First-principles data

## Zr₂Nb₃Cr (R3̄m)
r2SCAN results
conventional cell volume (hexagonal axes): 339.5 Å³
number of formula units Z: 3
volume per atom: 18.86 Å³

## ordered W₀.₂Mo₀.₈ (C2/m)
PBE results
unit cell volume (10 atoms): 158.2 Å³
volume per atom: 15.82 Å³

## Ti₄MnAg₃ (P4/mmm)
PBEsol results
unit-cell volume (8 atoms): 125.1 Å³

## AgInP2Se6 (P-31c)
r2SCAN+rVV10 results
unit cell volume (Z = 2): 489.6 Å³
volume per atom: 24.48 Å³

## LiVSe2 (R3m)
HSE06 results
unit cell volume (hexagonal axes, 12 atoms): 198.5 Å³

## Ir₅Ru₃ (P4/mmm)
SevenNet-l3i5 (machine-learned potential) results
unit cell volume (Z = 1): 114.3 Å³

## Ca2TiSnO6 (Fm-3m)
vdW-DF-C09 results
unit cell volume (Z = 4): 494.2 Å³

## Zn₆SSeTe₄ (Cm)
LDA results
unit-cell volume: 611.2 Å³
number of atoms in the cell: 24